Simulation summary

When Y4Se5S (C2/m) is calculated with r2SCAN+rVV10, the mean atoms-in-molecules (AIM) charge on Y is 1.97 e, the mean atoms-in-molecules (AIM) charge on Se is -1.28 e and the mean atoms-in-molecules (AIM) charge on S is -1.48 e.

We ran DFT (r2SCAN) on ordered MgIn₂.₅Ga₀.₅ (Cmcm, no. 63) and found that its mean atoms-in-molecules (AIM) charge on Mg is 1.45 e, its mean atoms-in-molecules (AIM) charge on In is -0.32 e and its mean atoms-in-molecules (AIM) charge on Ga is -1.29 e.

We ran DFT (r2SCAN) on ordered BaZn₂Ge₀.₅Si₁.₅ (P-4m2, no. 115) and found that its mean atoms-in-molecules (AIM) charge on Ba is 1.22 e, its mean atoms-in-molecules (AIM) charge on Zn is 0.06 e, its mean atoms-in-molecules (AIM) charge on Ge is -0.49 e and its mean atoms-in-molecules (AIM) charge on Si is -0.73 e.

When CaLa₂Au₂ (P4/mbm, no. 127) is calculated with DFT (r2SCAN), the mean atoms-in-molecules (AIM) charge on La is 1.32 e and the mean atoms-in-molecules (AIM) charge on Au is -1.81 e.

When RaPrCuS3 (Cmcm) is calculated with r2SCAN+rVV10, the mean atoms-in-molecules (AIM) charge on Ra is 1.52 e, the mean atoms-in-molecules (AIM) charge on Pr is 1.93 e, the mean atoms-in-molecules (AIM) charge on Cu is 0.40 e and the mean atoms-in-molecules (AIM) charge on S is -1.28 e.

We ran DFT (r2SCAN) on A-type Y2O3 (P-3m1) and found that its mean atoms-in-molecules (AIM) charge on Y is 2.20 e and its mean atoms-in-molecules (AIM) charge on O is -1.46 e.

We ran DFT (r2SCAN) on CoRhGa₂ (P4/mmm, no. 123) and found that its mean atoms-in-molecules (AIM) charge on Co is -0.28 e, its mean atoms-in-molecules (AIM) charge on Rh is -0.70 e and its mean atoms-in-molecules (AIM) charge on Ga is 0.49 e.

When Cu2Ru3O8 (C2/m) is calculated with r2SCAN+U, the mean atoms-in-molecules (AIM) charge on Cu is 1.18 e, the mean atoms-in-molecules (AIM) charge on Ru is 1.80 e and the mean atoms-in-molecules (AIM) charge on O is -0.97 e.

When RbLuZnS₃ (Cmcm, no. 63) is calculated with r2SCAN+rVV10, the mean atoms-in-molecules (AIM) charge on Rb is 0.83 e, the mean atoms-in-molecules (AIM) charge on Lu is 1.99 e, the mean atoms-in-molecules (AIM) charge on Zn is 0.85 e and the mean atoms-in-molecules (AIM) charge on S is -1.23 e.

We ran DFT (r2SCAN) on Y₂IrAuC (P4/mmm, no. 123) and found that its mean atoms-in-molecules (AIM) charge on Y is 1.83 e, its mean atoms-in-molecules (AIM) charge on Ir is -0.71 e, its mean atoms-in-molecules (AIM) charge on Au is -1.49 e and its mean atoms-in-molecules (AIM) charge on C is -1.45 e.

We ran DFT (r2SCAN) on AcNi3Cu2 (P6/mmm) and found that its mean atoms-in-molecules (AIM) charge on Ac is 1.59 e, its mean atoms-in-molecules (AIM) charge on Ni is -0.36 e and its mean atoms-in-molecules (AIM) charge on Cu is -0.26 e.

When C₁₄H₂₄Br₃CoN₄ (P-1, no. 2) is calculated with r2SCAN+rVV10, the mean atoms-in-molecules (AIM) charge on N is -1.23 e, the mean atoms-in-molecules (AIM) charge on H is 0.07 e, the mean atoms-in-molecules (AIM) charge on Co is 1.19 e, the mean atoms-in-molecules (AIM) charge on C is 0.27 e and the mean atoms-in-molecules (AIM) charge on Br is -0.56 e.

We ran r2SCAN+rVV10 on C10H10Cl4I2N2O2U (C2/m) and found that its mean atoms-in-molecules (AIM) charge on N is -1.36 e, its mean atoms-in-molecules (AIM) charge on H is 0.22 e, its mean atoms-in-molecules (AIM) charge on U is 2.87 e, its mean atoms-in-molecules (AIM) charge on C is 0.16 e, its mean atoms-in-molecules (AIM) charge on O is -0.93 e and its mean atoms-in-molecules (AIM) charge on I is 0.26 e.

When TiCuZnSn (Pmmm) is calculated with DFT (r2SCAN), the mean atoms-in-molecules (AIM) charge on Ti is 1.22 e, the mean atoms-in-molecules (AIM) charge on Cu is -0.47 e, the mean atoms-in-molecules (AIM) charge on Zn is -0.25 e and the mean atoms-in-molecules (AIM) charge on Sn is -0.50 e.

We ran DFT (r2SCAN) on Dy₂Al₃Ge₄ (Cmce, no. 64) and found that its mean atoms-in-molecules (AIM) charge on Dy is 1.53 e, its mean atoms-in-molecules (AIM) charge on Al is 1.50 e and its mean atoms-in-molecules (AIM) charge on Ge is -1.89 e.

When LaRu₂Sb₂ (I4/mmm, no. 139) is calculated with DFT (r2SCAN), the mean atoms-in-molecules (AIM) charge on La is 1.56 e, the mean atoms-in-molecules (AIM) charge on Ru is -0.61 e and the mean atoms-in-molecules (AIM) charge on Sb is -0.17 e.

We ran r2SCAN+rVV10 on C₁₅H₁₁NS (Cmc2₁, no. 36) and found that its mean atoms-in-molecules (AIM) charge on C is 0.03 e, its mean atoms-in-molecules (AIM) charge on N is -1.38 e and its mean atoms-in-molecules (AIM) charge on S is 0.18 e.

When NiTi₄S₈ (C2/m, no. 12) is calculated with DFT (r2SCAN), the mean atoms-in-molecules (AIM) charge on Ni is 0.74 e, the mean atoms-in-molecules (AIM) charge on Ti is 1.79 e and the mean atoms-in-molecules (AIM) charge on S is -0.99 e.

When Tl₃YSc₂Se₆ (C2/m, no. 12) is calculated with r2SCAN+rVV10, the mean atoms-in-molecules (AIM) charge on Tl is 0.57 e, the mean atoms-in-molecules (AIM) charge on Y is 1.95 e, the mean atoms-in-molecules (AIM) charge on Sc is 1.81 e and the mean atoms-in-molecules (AIM) charge on Se is -1.21 e.

We ran DFT (r2SCAN) on Ni2Zn3 (R-3m) and found that its mean atoms-in-molecules (AIM) charge on Ni is -0.28 e and its mean atoms-in-molecules (AIM) charge on Zn is 0.18 e.

We ran DFT (r2SCAN) on ZrPtAu (I4mm, no. 107) and found that its mean atoms-in-molecules (AIM) charge on Zr is 1.89 e, its mean atoms-in-molecules (AIM) charge on Pt is -1.08 e and its mean atoms-in-molecules (AIM) charge on Au is -0.81 e.

When TiVRhIn (F-43m, no. 216) is calculated with DFT (r2SCAN), the mean atoms-in-molecules (AIM) charge on Ti is 1.26 e, the mean atoms-in-molecules (AIM) charge on V is 0.53 e, the mean atoms-in-molecules (AIM) charge on Rh is -1.63 e and the mean atoms-in-molecules (AIM) charge on In is -0.15 e.

We ran DFT (r2SCAN) on LaY₂Al (Amm2, no. 38) and found that its mean atoms-in-molecules (AIM) charge on La is 0.34 e, its mean atoms-in-molecules (AIM) charge on Y is 0.85 e and its mean atoms-in-molecules (AIM) charge on Al is -2.04 e.

We ran DFT (r2SCAN) on RaGa₂O₄ (P6₃22, no. 182) and found that its mean atoms-in-molecules (AIM) charge on Ra is 1.68 e, its mean atoms-in-molecules (AIM) charge on Ga is 1.92 e and its mean atoms-in-molecules (AIM) charge on O is -1.38 e.